Calculated properties

crystal, space group, theory, superconducting temperature at other mu star (0.10) [K], superconducting temperature at other mu star (0.16) [K]
Mg₃Pd, P6₃cm, r²SCAN, 0.19, 0.00
Ta₃W, P4/mmm, PBEsol+SOC, 4.3, 2.0